DFT results

r²SCAN predicts that orthorhombic AuScGeS3 (space group Cmcm) has a ΔHf of -1.0 eV/atom.

vdW-DF-cx gives cubic SiB6 (space group Pm-3m) a ΔHf of 0.5 eV/atom. Experimentally, SiB6 (phase not stated) has a formation enthalpy of -0.173 eV/atom.

r²SCAN gives MgNb2Co3Sb3 (space group Cc) an elastic constant C11 of 258 GPa, an elastic constant C12 of 86.3 GPa, an elastic constant C13 of 93.5 GPa, an elastic constant C22 of 256 GPa, an elastic constant C23 of 96.6 GPa and an elastic constant C33 of 249 GPa.

r²SCAN gives Sc5Al2Sn (space group I4/mcm) a density of states at the Fermi level with spin-orbit coupling of 0.62 per eV per atom.